First-principles data

r2SCAN shifted to the HSE06 gap predicts that AgGeF₅ in C2/c, #15 has a refractive index at 589 nm (at 7° from c) of 1.50, a refractive index at 589 nm (along b) of 1.51 and a refractive index at 589 nm (nearly perpendicular to the bc plane) of 1.52.
r2SCAN+rVV10 shifted to the HSE06 gap predicts that PbSe₃ in P2₁/m, #11 has a refractive index at 589 nm (along b) of 3.70, a refractive index at 589 nm (at 30° from c) of 3.63 and a refractive index at 589 nm (at 14° from a) of 4.71.
r2SCAN+rVV10 shifted to the HSE06 gap predicts that Rb2SrThS4 in P2/m has a refractive index at 589 nm (at 38° from c) of 2.10, a refractive index at 589 nm (along b) of 2.19 and a refractive index at 589 nm (at 20° from a) of 2.21.
r2SCAN+rVV10 shifted to the HSE06 gap gives Li2Y2USe6 in C2/m a refractive index at 589 nm (perpendicular to the ab plane) of 2.37, a refractive index at 589 nm (at 24° from a) of 2.53 and a refractive index at 589 nm (at 24° from b) of 2.54.
r2SCAN shifted to the HSE06 gap predicts that Rb₂ZnPd₂O₆ in C2/m, #12 has a refractive index at 589 nm (perpendicular to the ab plane) of 2.15, a refractive index at 589 nm (along a) of 2.57 and a refractive index at 589 nm (along b) of 2.57.
r2SCAN shifted to the HSE06 gap predicts that AgInP2O7 in P21/c has a refractive index at 589 nm (nearly perpendicular to the bc plane) of 1.69, a refractive index at 589 nm (along b) of 1.70 and a refractive index at 589 nm (at 3° from c) of 1.70.
r2SCAN+rVV10 shifted to the HSE06 gap gives C₁₇H₁₆N₂S₃ in P1̄, #2 a refractive index at 589 nm (at 42° from a) of 1.82, a refractive index at 589 nm (at 32° from b) of 1.95 and a refractive index at 589 nm (at 38° from c) of 2.02.
r2SCAN+rVV10 shifted to the HSE06 gap gives TlLaI in R3̄m, #166 a refractive index at 589 nm (across c) of 3.93 and a refractive index at 589 nm (along c) of 3.60.
r2SCAN+rVV10 shifted to the HSE06 gap predicts that C₂₆H₃₂N₂O₂ in P1, #1 has a refractive index at 589 nm (at 39° from c) of 1.57, a refractive index at 589 nm (at 17° from a) of 1.81 and a refractive index at 589 nm (at 25° from b) of 2.01.
r2SCAN+rVV10 shifted to the HSE06 gap predicts that LaInTe₂ in R3̄m, #166 has a refractive index at 589 nm (across c) of 3.81 and a refractive index at 589 nm (along c) of 3.96.
r2SCAN shifted to the HSE06 gap+SOC gives LaBiO₂S in P2₁/m, #11 a refractive index at 589 nm (along b) of 2.53, a refractive index at 589 nm (nearly perpendicular to the bc plane) of 2.57 and a refractive index at 589 nm (at 7° from c) of 2.67.
r2SCAN+rVV10 shifted to the HSE06 gap predicts that C15H18N2O2S in P-1 has a refractive index at 589 nm (at 27° from a) of 1.77, a refractive index at 589 nm (at 21° from b) of 1.83 and a refractive index at 589 nm (at 27° from c) of 1.90.
r2SCAN+U shifted to the HSE06 gap predicts that Pb₂V₅O₁₂ in P2/c, #13 has a refractive index at 589 nm (nearly perpendicular to the bc plane) of 2.10, a refractive index at 589 nm (at 6° from c) of 2.12 and a refractive index at 589 nm (along b) of 2.36.
r2SCAN+U shifted to the HSE06 gap gives BaSr₂VF₈ in P2/m, #10 a refractive index at 589 nm (at 38° from c) of 1.51, a refractive index at 589 nm (at 43° from a) of 1.52 and a refractive index at 589 nm (along b) of 1.52.
r2SCAN shifted to the HSE06 gap predicts that Sr₈PtSi₂O₁₄ in C2, #5 has a refractive index at 589 nm (along b) of 1.84, a refractive index at 589 nm (at 22° from c) of 1.88 and a refractive index at 589 nm (at 43° from a) of 1.89.
r2SCAN+rVV10 shifted to the HSE06 gap predicts that NaNbOBr₄ in C2, #5 has a refractive index at 589 nm (along b) of 2.12, a refractive index at 589 nm (nearly perpendicular to the bc plane) of 2.46 and a refractive index at 589 nm (at 7° from c) of 2.58.
r2SCAN+rVV10 shifted to the HSE06 gap gives InGaBr2 in P21/m a refractive index at 589 nm (along c) of 2.89, a refractive index at 589 nm (perpendicular to the bc plane) of 3.26 and a refractive index at 589 nm (along b) of 3.32.
r2SCAN predicts that Cu₁₀AlSn in P6̄2m, #189 (remark: doubtful) has a refractive index at 589 nm of 1.119.
r2SCAN shifted to the HSE06 gap gives SrSc₂S₄ in Cmcm, #63 a refractive index at 589 nm (along a) of 2.74, a refractive index at 589 nm (along b) of 2.69 and a refractive index at 589 nm (along c) of 2.73.
r2SCAN+rVV10 shifted to the HSE06 gap predicts that Na₂ErYSe₄ in P2/m, #10 has a refractive index at 589 nm (perpendicular to the ab plane) of 2.39, a refractive index at 589 nm (along b) of 2.56 and a refractive index at 589 nm (along a) of 2.56.
r2SCAN shifted to the HSE06 gap predicts that KLu(SeO₄)₂ in R3̄, #148 has a refractive index at 589 nm (across c) of 1.70 and a refractive index at 589 nm (along c) of 1.72.
r2SCAN+rVV10 shifted to the HSE06 gap predicts that Cs2TcI5Br in I4mm has a refractive index at 589 nm (across c) of 2.80 and a refractive index at 589 nm (along c) of 2.54.
r2SCAN shifted to the HSE06 gap gives Rb₂Bi₂Ga₂O₇ in P3̄m1, #164 a refractive index at 589 nm (across c) of 1.87 and a refractive index at 589 nm (along c) of 1.83.
r2SCAN+rVV10 shifted to the HSE06 gap gives PbCl2-type barium chloride a refractive index at 589 nm (along a) of 1.80, a refractive index at 589 nm (along b) of 1.80 and a refractive index at 589 nm (along c) of 1.81. In experiments on it, the refractive index is 1.73 (α, at 589 nm) and the refractive index is 1.736 (α).
r2SCAN+U+rVV10 shifted to the HSE06 gap predicts that Rb3Mn2GeCl9 in P-3m1 has a refractive index at 589 nm (across c) of 1.92 and a refractive index at 589 nm (along c) of 1.91.
r2SCAN+rVV10 shifted to the HSE06 gap gives C₁₇H₁₃F₃O₂S in P1̄, #2 a refractive index at 589 nm (at 47° from a) of 1.66, a refractive index at 589 nm (at 32° from b) of 1.87 and a refractive index at 589 nm (at 36° from c) of 1.97.
r2SCAN shifted to the HSE06 gap predicts that VCrAl in C2/m, #12 has a refractive index at 589 nm (along b) of 4.78, a refractive index at 589 nm (at 40° from a) of 5.47 and a refractive index at 589 nm (at 22° from c) of 6.25.
r2SCAN+U+rVV10 shifted to the HSE06 gap gives RbLiMnBr₄ in P2₁/m, #11 a refractive index at 589 nm (along b) of 1.77, a refractive index at 589 nm (at 17° from c) of 1.77 and a refractive index at 589 nm (at 31° from a) of 1.81.
r2SCAN shifted to the HSE06 gap+SOC predicts that YMgNpO₆ in P3̄1c, #163 has a refractive index at 589 nm (across c) of 2.22 and a refractive index at 589 nm (along c) of 2.13.
r2SCAN shifted to the HSE06 gap predicts that lithium orthotantalate (Li₃TaO₄) in P2/c, #13 has a refractive index at 589 nm (at 42° from c) of 1.93, a refractive index at 589 nm (at 29° from a) of 1.94 and a refractive index at 589 nm (along b) of 1.95.
r2SCAN+rVV10 shifted to the HSE06 gap gives Ba2HfTe4 in P21/m a refractive index at 589 nm (at 3° from c) of 2.84, a refractive index at 589 nm (nearly perpendicular to the bc plane) of 2.89 and a refractive index at 589 nm (along b) of 2.97.
r2SCAN+U shifted to the HSE06 gap predicts that SrCeScO₄ in Cmc2₁, #36 has a refractive index at 589 nm (along a) of 1.92, a refractive index at 589 nm (along b) of 1.97 and a refractive index at 589 nm (along c) of 1.96.